DFT results

Within DFT (r2SCAN), CaPtZn2 [Pnma] is found to have an average Bader volume per Ca atom of 14.1 Å³, an average Bader volume per Pt atom of 27.0 Å³ and an average Bader volume per Zn atom of 17.5 Å³.
trigonal PtTlIO6 [P312] was studied in DFT (r2SCAN), where its average Bader volume per Tl atom equals 31.8 Å³, its average Bader volume per Pt atom equals 12.9 Å³, its average Bader volume per I atom equals 9.2 Å³ and its average Bader volume per O atom equals 14.7 Å³.
Within DFT (r2SCAN), tetragonal calcium copper gold germanide Ca2Cu4AuGe3 [P-4m2] is found to have an average Bader volume per Ca atom of 13.7 Å³, an average Bader volume per Cu atom of 15.6 Å³, an average Bader volume per Au atom of 23.3 Å³ and an average Bader volume per Ge atom of 21.0 Å³.
Within DFT (r2SCAN), tetragonal calcium rhodium gallium germanide Ca2Rh3GaGe4 [P-4m2] is found to have an average Bader volume per Ca atom of 13.5 Å³, an average Bader volume per Rh atom of 21.6 Å³, an average Bader volume per Ga atom of 16.5 Å³ and an average Bader volume per Ge atom of 18.4 Å³.
Within r2SCAN+U, monoclinic VMgAs2O7 [P2_1/c] is found to have an average Bader volume per Mg atom of 5.1 Å³, an average Bader volume per V atom of 8.0 Å³, an average Bader volume per As atom of 11.2 Å³ and an average Bader volume per O atom of 15.0 Å³.
Within DFT (r2SCAN), monoclinic strontium cerium bismuth oxide Sr2CeBiO6 [P2_1/c] is found to have an average Bader volume per Sr atom of 17.2 Å³, an average Bader volume per Ce atom of 15.5 Å³, an average Bader volume per Bi atom of 15.2 Å³ and an average Bader volume per O atom of 15.4 Å³.
Within DFT (r2SCAN), V5Mn3 [P4/mmm] is found to have an average Bader volume per V atom of 11.5 Å³ and an average Bader volume per Mn atom of 14.4 Å³.
Within r2SCAN+rVV10, Tl4La3PuS8 [R-3m] is found to have an average Bader volume per Tl atom of 31.2 Å³, an average Bader volume per La atom of 21.2 Å³, an average Bader volume per Pu atom of 20.9 Å³ and an average Bader volume per S atom of 30.6 Å³.